Computed values

Formula	Symmetry	Method	Formation energy [eV/atom]
Bi(C2O4)F	C2/m	DFT-r2SCAN	-1.4
molybdenum ruthenium germanide MoRuGe	F-43m	DFT-r2SCAN	-0.1
potassium barium antimonide KBaSb	P-62m	r2SCAN+rVV10	-1.0
lanthanum nickel iodide La2NiI	Pnma	r2SCAN+rVV10	-0.8